DFT results

Calculations on In2Ga3N5 (space group R3m, no. 160) with GFN1-xTB (tight binding) yield a unit cell volume (hexagonal axes) of 433.8 Å³ and a number of formula units Z of 3.
With PBE+U, we obtain for Ba3Fe2Si4O14 (space group C2, no. 5) a unit cell volume (46 atoms) of 638.0 Å³ and a volume per atom of 13.87 Å³.
Calculations on lanthanum orthotantalate (space group Cmc21, no. 36) with HSE06 yield a unit cell volume of 328.3 Å³ and a number of formula units Z of 4.
Calculations on Zr2GeSiO8 (space group I-4, no. 82) with PBEsol yield a unit cell volume of 242.4 Å³ and a number of formula units Z of 2.
Calculations on NiIrSb6 (space group C2/m, no. 12) with r2SCAN+rVV10 yield a unit cell volume of 786.6 Å³ and a number of formula units Z of 4.
With PET-MAD-S 1.6 (machine-learned potential), we obtain for Al2Nb4MoW5 (space group Cm, no. 8) a unit cell volume of 391.1 Å³, a number of formula units Z of 2 and a volume per atom of 16.30 Å³.
Calculations on Zn2InN (space group R-3m, no. 166) with SevenNet-l3i5 (machine-learned potential) yield a unit cell volume (hexagonal axes) of 192.4 Å³, a number of atoms in the cell of 12 and a volume per atom of 16.03 Å³.
With r²SCAN, we obtain for Ba2OHI (space group C2/m, no. 12) a unit cell volume of 575.3 Å³ and a number of atoms in the cell of 20.
Calculations on Y3Pt4In7 (space group C2/m) with r²SCAN yield a unit cell volume of 611.2 Å³ and a number of formula units Z of 2.
Calculations on HgSiN2 (space group P-6m2, no. 187) with PBE+D3(BJ) yield a unit cell volume (4 atoms) of 58.16 Å³.
Calculations on V4ZnSnC2 (space group P-6m2, no. 187) with r2SCAN+SOC yield a unit cell volume (8 atoms) of 100.9 Å³.
Calculations on SFWO (space group Fm-3m, no. 225) with PBEsol yield a unit cell volume (Z = 4) of 493.1 Å³ and a volume per atom of 12.33 Å³.
With PBEsol, we obtain for Ba4GeTeI2 (space group P2/m, no. 10) a unit cell volume (8 atoms) of 337.4 Å³ and a volume per atom of 42.18 Å³.
With LDA, we obtain for Mg5RhCu (space group P4/mmm, no. 123) a unit cell volume of 125.8 Å³, a number of atoms in the cell of 7 and a volume per atom of 17.98 Å³.
Calculations on Sn5GeSiC3 (space group Cm) with HISS yield a unit cell volume (20 atoms) of 392.2 Å³.
Calculations on CaSF (space group C2/m, no. 12) with HSEsol+SOC yield a unit cell volume (12 atoms) of 218.5 Å³.
With SevenNet-0 (machine-learned potential), we obtain for SrRu2P2 (space group I4/mmm, no. 139) a unit cell volume (Z = 2) of 187.0 Å³.
With r²SCAN, we obtain for Rb2Al2Si3O10 (space group Fdd2, no. 43) a unit cell volume (136 atoms) of 2094 Å³.
With r²SCAN, we obtain for MnGa4 (space group Pnnm, no. 58) a unit cell volume (10 atoms) of 182.0 Å³ and a volume per atom of 18.20 Å³.
With PBEsol, we obtain for MoCrSb4 (space group Cm) a unit cell volume (Z = 2) of 246.4 Å³.
Calculations on YPtZnAl2 (space group I4mm, no. 107) with r²SCAN yield a unit cell volume of 184.4 Å³ and a number of atoms in the cell of 10.
With rigid-ion Morse (force field), we obtain for Ge2SnSiO8 (space group Pmmm, no. 47) a unit cell volume of 117.4 Å³ and a number of atoms in the cell of 12.
Calculations on Y2WMoB8 (space group Pmc21, no. 26) with r²SCAN yield a unit cell volume of 254.2 Å³, a number of formula units Z of 2 and a volume per atom of 10.59 Å³.
Calculations on C6H9AsO6 (space group R3c) with r2SCAN+rVV10 yield a unit cell volume (hexagonal axes, Z = 6) of 1317 Å³.
With SevenNet-0 (machine-learned potential), we obtain for RuCuAl2 (space group P4/mmm, no. 123) a unit cell volume (4 atoms) of 53.64 Å³.
With r²SCAN, we obtain for CsBr2F11 (space group I4/mcm, no. 140) a unit cell volume of 1203 Å³ and a number of atoms in the cell of 56.
Calculations on RhCo5 (space group C2/m, no. 12) with SevenNet-l3i5 (machine-learned potential) yield a unit cell volume (12 atoms) of 137.1 Å³.
Calculations on Cs4Pb3F10 (space group Pc, no. 7) with r²SCAN yield a unit cell volume of 788.1 Å³ and a number of formula units Z of 2.
With r²SCAN, we obtain for Ca2MgAu4Al3 (space group P-4m2, no. 115) a unit cell volume of 207.1 Å³ and a number of formula units Z of 1.
Calculations on CaY2Te2Se2 (space group P2/m, no. 10) with PET-OMat-S+D3(BJ) (machine-learned potential) yield a unit cell volume of 213.5 Å³, a number of formula units Z of 1 and a volume per atom of 30.49 Å³.
With r2SCAN+U, we obtain for Tl2CuAsO4 (space group P21/c, no. 14) a unit cell volume (32 atoms) of 553.6 Å³ and a volume per atom of 17.30 Å³.
Calculations on Sr4MnRe3Si4 (space group I-42m, no. 121) with PET-OMat-S (machine-learned potential) (remark: not the ground state) yield a unit cell volume of 581.9 Å³, a number of atoms in the cell of 24 and a volume per atom of 24.25 Å³.